Task: estimate the r2SCAN meta-GGA result for tetragonal YScAu4 [P4/mmm, no. 123].
Answer: ωp (E ∥ a) 4.6 eV and ħω_p,c 4.2 eV

Q: What does r2SCAN meta-GGA give for Zr4BN3 [Pm-3m]?
A: The ħω_p is 5.4 eV, the root-mean-square Fermi velocity is 0.69 ×10⁶ m/s, the electron–phonon coupling-weighted log-average phonon energy ħω_log is 31 meV, the coupling-weighted RMS phonon energy is 42 meV, the EPC constant λ × second moment of the phonon energy ⟨ω²⟩ is 1100 meV² and the phonon energy ħω where cumulative λ(ω) reaches λ/2 is 28 meV.